Calculated properties

crystal	symmetry	functional	result
orthorhombic CaMnF₄	Cmc2₁, orthorhombic	PBE	volume of the unit cell (24 atoms) 346.8 Å³; volume per atom 14.45 Å³
Fe2NiBe3	R-3m	r²SCAN	volume of the unit cell (hexagonal axes) 168.3 Å³; number of formula units Z 3
rock-salt PbSe	Fm3̄m, cubic	PET-OMAD-S (machine-learned potential)	volume of the unit cell (Z = 4) 227.5 Å³; volume per atom 28.44 Å³
hexagonal KAg₂	P6₃/mmc, hexagonal	r²SCAN	volume of the unit cell 289.1 Å³; number of atoms in the cell 12
VMoP2	P-3m1	PBEsol	volume of the unit cell (Z = 4) 216.6 Å³; volume per atom 13.54 Å³
orthorhombic InAu₂Sb	Amm2, orthorhombic	r²SCAN	volume of the unit cell 175.4 Å³; number of formula units Z 2; volume per atom 21.92 Å³
Y4Zr3O12	R-3	r²SCAN	volume of the unit cell (hexagonal axes) 736.6 Å³; number of atoms in the cell 57
monoclinic Al₃PAsSb	Cm, monoclinic	MACE-MPA-0+D3(BJ) (machine-learned potential)	volume of the unit cell (Z = 2) 281.4 Å³
SrPtIn2	Cmcm	r2SCAN+rVV10	volume of the unit cell 385.6 Å³; number of formula units Z 4; volume per atom 24.10 Å³
Mn2Pd6Cu	P42/mnm	r2SCAN+rVV10	volume of the unit cell 257.2 Å³; number of atoms in the cell 18
tetragonal NaLi₂Au₂	P4/mbm, tetragonal	r²SCAN	volume of the unit cell (Z = 2) 175.4 Å³; volume per atom 17.54 Å³
tetragonal AlRh	I4₁/amd, tetragonal	SG4	volume of the unit cell 109.1 Å³; number of formula units Z 4
monoclinic Zn₂MoO₄(TeO₃)	P2₁, monoclinic	AM05	volume of the unit cell 318.1 Å³; number of atoms in the cell 22
trigonal La₂AgIn₃	P3m1, trigonal	r²SCAN	volume of the unit cell 167.2 Å³; number of formula units Z 1; volume per atom 27.86 Å³
Pb2FeTaO6	P4/mmm	MACE-MPA-0 (machine-learned potential)	volume of the unit cell (10 atoms) 132.8 Å³; volume per atom 13.28 Å³
tetragonal GeSiO₄	I4̄, tetragonal	PBE	volume of the unit cell 188.4 Å³; number of formula units Z 2
B2 NiMn	Pm-3m	PBE	volume of the unit cell (Z = 1) 24.81 Å³; volume per atom 12.40 Å³
alpha-Sc	-	revPBE	volume of the unit cell 50.55 Å³; number of atoms in the cell 2
Mg6SnSiNF	F-43m	optB88-vdW	volume of the unit cell 681.2 Å³; number of formula units Z 4
TiIr	Cmcm	HSE06	volume of the unit cell (Z = 8) 235.9 Å³
monoclinic Cd₅STe₄	Cm, monoclinic	Stillinger-Weber (force field)	volume of the unit cell (20 atoms) 640.0 Å³
rhombohedral CdZnS₂	R3m, rhombohedral	LDA	volume of the unit cell (hexagonal axes) 255.1 Å³; number of formula units Z 3
rutile SnO₂	-	PBE	volume of the unit cell 75.85 Å³; number of formula units Z 2
cubic As	Pm3̄m, cubic	SevenNet-0 (machine-learned potential)	volume of the unit cell (1 atom) 20.32 Å³
bixbyite In₂O₃	Ia3̄, cubic	SevenNet-l3i5 (machine-learned potential)	volume of the unit cell 1093 Å³; number of atoms in the cell 80
Rb3GaF6	P-1	r²SCAN	volume of the unit cell 180.8 Å³; number of formula units Z 1
tetragonal Sr₂FeRuO₆	P4/mbm, tetragonal	r2SCAN+U	volume of the unit cell (Z = 2) 241.2 Å³
rock-salt YAs	Fm3̄m, cubic	r2SCAN+rVV10	volume of the unit cell 195.6 Å³; number of atoms in the cell 8; volume per atom 24.45 Å³
alpha-ZnP2	P43212	HSE06	volume of the unit cell 479.8 Å³; number of atoms in the cell 24
tetragonal RbIn₄	I4/mmm, tetragonal	r²SCAN	volume of the unit cell (10 atoms) 309.9 Å³
Rh2Si2Se	P21	r2SCAN+rVV10	volume of the unit cell 1392 Å³; number of formula units Z 16
alpha-VIr	Cmmm	r2SCANh	volume of the unit cell 108.6 Å³; number of atoms in the cell 8; volume per atom 13.58 Å³